First-principles data

* Au2In2S3Te (space group C2): r2SCAN meta-GGA conventional cell volume 429.4 Å³, number of formula units Z 2
* tetragonal MnFeAs (space group P4/nmm): r2SCAN meta-GGA volume of the unit cell 87.78 Å³, number of formula units Z 2, volume per atom 14.63 Å³
* rubidium copper titanium selenide Rb3CuTiSe4 (space group No. 13): r2SCAN meta-GGA unit-cell volume (18 atoms) 597.2 Å³
* vanadium molybdenum titanium nitride V2MoTiN4 (space group No. 187): DFT (PBEsol) unit cell volume 72.59 Å³, number of atoms in the cell 8
* CaCr2In4 (space group I4/mmm): r²SCAN+rVV10 (remark: not the ground state) cell volume V 308.4 Å³, number of atoms in the cell 14
* NaCl3 (space group Pnma): r2SCAN meta-GGA cell volume (16 atoms) 381.6 Å³
* strontium iridium niobium oxide Sr2IrNbO6 (space group No. 12): r2SCAN meta-GGA cell volume (20 atoms) 252.2 Å³, volume per atom 12.61 Å³
* KBaSb (space group P-62m): HSE06 hybrid DFT conventional cell volume 389.9 Å³, number of atoms in the cell 9
* Na4Al3GaP4H4 (space group No. 8): PET-MAD-S 1.6+D3(BJ) (machine-learned potential) unit cell volume 538.9 Å³, number of atoms in the cell 32, volume per atom 16.84 Å³
* indium(II) sulfide (InS) (space group No. 58): DFT (PBE) volume of the conventional unit cell 208.5 Å³, number of atoms in the cell 8
* MgSc3FeCo (space group I4/mmm): r²SCAN+rVV10 (remark: doubtful: the cells may be in different spin or electronic states, so their differences needn't come from the stated change) volume of the unit cell (24 atoms) 422.8 Å³
* Sc2SnO (space group Pnma): r²SCAN+rVV10 unit cell volume (Z = 4) 308.0 Å³
* Cd2Pb3S3Se2 (space group No. 44): DFT (PBEsol) cell volume 638.7 Å³, number of atoms in the cell 20
* intermetallic ZrAuSn (space group No. 186): r2SCAN meta-GGA cell volume 125.7 Å³, number of atoms in the cell 6
* intermetallic PtAu2Al (space group No. 140): r2SCAN meta-GGA volume of the conventional unit cell 256.7 Å³, number of formula units Z 4
* intermetallic Cu2In (space group No. 63): r2SCAN meta-GGA unit cell volume (12 atoms) 179.6 Å³, volume per atom 14.97 Å³
* cadmium lead telluride CdPb7Te8 (space group No. 160): DFT (PBEsol) cell volume (hexagonal axes) 2046 Å³, number of formula units Z 3, volume per atom 42.63 Å³
* intermetallic Hf4PdAg (space group No. 65): DFT (PBEsol) cell volume (12 atoms) 232.3 Å³, volume per atom 19.36 Å³
* scandium hafnium nitride ScHfN2 (space group No. 141): r2SCAN meta-GGA unit cell volume (Z = 4) 182.9 Å³, volume per atom 11.43 Å³
* intermetallic Cu7Ga (space group No. 10): DFT (PBE) unit cell volume (Z = 1) 99.22 Å³
* Zr5CuPb3 (space group P63/mcm): EAM (force field) (remark: doubtful: it relaxed to a cell whose proportions differ from the given one's by over 8%) unit cell volume (18 atoms) 472.3 Å³, volume per atom 26.24 Å³
* Cd4SSe2Te (space group P-4m2): PBEsol+U+SOC volume of the unit cell 228.8 Å³, number of formula units Z 1, volume per atom 28.60 Å³
* cobalt gallium germanide Co3Ga2Ge (space group No. 65): r2SCAN meta-GGA unit cell volume (Z = 2) 140.4 Å³
* niobium molybdenum sulfide NbMo6S8 (space group No. 1): r2SCAN meta-GGA unit-cell volume 281.1 Å³, number of formula units Z 1